DFT results

Ba2Sn [Pnma] by r²SCAN -> highest mode slope 8.2 cm-1/GPa, highest mode Gruneisen parameter 1.60, least Gruneisen parameter of modes from 50 cm-1 0.1, bulk modulus 21 GPa
ikunolite (Bi4S3) [R-3m] by r²SCAN+rVV10 -> highest mode slope 2.5 cm-1/GPa, highest mode Gruneisen parameter 0.31, least Gruneisen parameter of modes from 50 cm-1 -0.19, bulk modulus 30 GPa